DFT results

r2SCAN+U gives ZnCoCr4O8 (F-43m) a rms displacement along one axis at 298 K (Zn) of 0.070 Å, a rms displacement along one axis at 298 K (Co) of 0.067 Å, a rms displacement along one axis at 298 K (Cr) of 0.056 Å and a rms displacement along one axis at 298 K (O) of 0.066 Å.
r²SCAN predicts that PbZrS₃ (Pnma, No. 62) has a rms displacement along one axis at 298 K (Pb) of 0.157 Å, a rms displacement along one axis at 298 K (Zr) of 0.109 Å and a rms displacement along one axis at 298 K (S) of 0.111 Å.